r2SCAN run on YIrIn (P-62m, No. 189) finished: bulk modulus B_0 = 119 GPa
r2SCAN run on LiScGe (P4/nmm, No. 129) finished: bulk modulus B_0 = 64 GPa
r2SCAN+U run on KNiO₂ (C2/m, No. 12) finished: bulk modulus B_0 = 41 GPa
r2SCAN run on GaSiO₃ (P-31m, No. 162) finished: bulk modulus B_0 = 159 GPa